Simulation summary

LaRuGe3 (I4mm); r2SCAN; volume of the conventional unit cell (10 atoms): 199.4 Å³
Ga5Sb3Se3 (Pmm2); r2SCAN; volume of the conventional unit cell (Z = 1): 309.3 Å³